Simulation summary

r2SCAN+rVV10 predicts that Ag14Mn2Te9 (#2) has a ΔE to next VB (same spin) of 0.02 eV.
r2SCAN+U+rVV10 gives Cs3Fe2Cl9 (#194) a ΔE to next VB (same spin) of 0.00 eV.
DFT-r2SCAN gives LiPm2IrO6 (P21/c) a ΔE to next VB (same spin) of 0.00 eV.
DFT-r2SCAN predicts that Cm(OH)2Br (#11) has a ΔE to next VB (same spin) of 0.04 eV.
DFT-r2SCAN gives AgAuF5 (#2) a ΔE to next VB (same spin) of 0.01 eV.
r2SCAN+U gives Cu2CoCl4 (#121) a ΔE to next VB (same spin) of 0.00 eV.
r2SCAN+U gives AgFeF4 (Cmcm) a ΔE to next VB (same spin) of 0.02 eV.
r2SCAN+rVV10 predicts that SrGdCuTeS2 (#63) has a ΔE to next VB (same spin) of 0.15 eV.
r2SCAN+rVV10 predicts that Ba2CuO2I2 (#139) has a ΔE to next VB (same spin) of 0.00 eV.
DFT-r2SCAN gives CsLiFeS2 (Cmme) a ΔE to next VB (same spin) of 0.01 eV.
r2SCAN+U+rVV10 gives C6H10BaNiO11 (#9) a ΔE to next VB (same spin) of 0.00 eV and an energy spacing ΔE between the α- and β-spin valence-band tops of 0.48 eV.
r2SCAN+U+rVV10 predicts that Ag2MnSnCl6 (#148) has a ΔE to next VB (same spin) of 0.07 eV.
r2SCAN+U gives MnCrGeO6 (#102) a ΔE to next VB (same spin) of 0.00 eV.
r2SCAN+rVV10 predicts that KGdCl4 (#2) has a ΔE to next VB (same spin) of 0.00 eV.
r2SCAN+rVV10 gives K2EuBr4 (Pbam) a ΔE to next VB (same spin) of 0.00 eV.
r2SCAN+U predicts that ZnFeTi(PO4)3 (#161) has a ΔE to next VB (same spin) of 0.01 eV.